crystal & space group & functional & result \\
\hline
Mn5Fe4Si3 & P-3m1 & r2SCAN & unit cell volume (12 atoms) 135.4 Å³; volume per atom 11.28 Å³ \\
fluorite CdF2 & Fm-3m & r²SCAN+rVV10 & unit cell volume (Z = 4) 154.4 Å³; volume per atom 12.87 Å³ \\